DFT results

Crystal  Space group  System  Theory  Remark  Defect formation energy at mid-gap [eV]
monoclinic In2Ti2O7  C2/m, No. 12  oxygen vacancy (V(O)), Wyckoff position 2c at (0, 0, 0.5), growth conditions giving the defect its lowest formation energy  r²SCAN with HSE06 band edges  further charges may be stable  0.35
Ruddlesden–Popper Ba3Sn2O7  -  oxygen vacancy (V(O)), 2b lattice site, (x, y, z) = (0, 0, 0.5), growth limit where this defect forms most easily  r²SCAN with HSE06 band edges  further charges may be stable  -0.42
alpha-BeCl2  Ibam  Li on Be's site, in the growth that favours it most  r²SCAN+rVV10 with HSE06 band edges  further charges may be stable  0.18
hexagonal Y3CuSiS7  P6_3, No. 173  fluorine incorporated on the sulfur sublattice (F(S)), Wyckoff position 6c at (0.11, 0.58, 0.74), growth conditions giving the defect its lowest formation energy  r²SCAN with HSE06 band edges  -  1.00
tetragonal Sr2MgMoO6  -  lithium incorporated on the strontium sublattice (Li(Sr)), in the growth environment that most promotes this defect  r²SCAN with HSE06 band edges  further charges may be stable  1.69
4H-SiC  P63mc  Rh on C's site, site 2a at 0 0 0.19, in the growth that favours it most  r²SCAN with HSE06 band edges  -  4.72
zircon-type LuVO4  I41/amd  interstitial H, in the growth that favours it most  r²SCAN with HSE06 band edges  -  0.20
arsenopyrite FeAsS  -  arsenic vacancy (V(As)), in the growth environment that most promotes this defect  r²SCAN with HSE06 band edges  further charges may be stable  2.47
tetragonal ordered Mg0.4Cd0.6Se  I-4m2, No. 119  cadmium antisite on the magnesium site (Cd(Mg)), in the growth environment that most promotes this defect  r²SCAN+rVV10 with HSE06 band edges  -  -0.01
orthorhombic Si2Se  Cmcm, No. 63  selenium vacancy (V(Se)), in the growth environment that most promotes this defect  r²SCAN+rVV10 with HSE06 band edges  -  2.02
trigonal Nb3TeI7  P3m1, No. 156  iodine vacancy (V(I)), 3d (0.5, 0.5, 0.22), μ_i fixed by equilibrium with the decomposition products  r²SCAN+rVV10 with HSE06 band edges  -  1.07
orthorhombic Sc2SeS2  Immm, No. 71  sulfur vacancy (V(S)), in the growth environment that most promotes this defect  r²SCAN with HSE06 band edges  further charges may be stable  1.00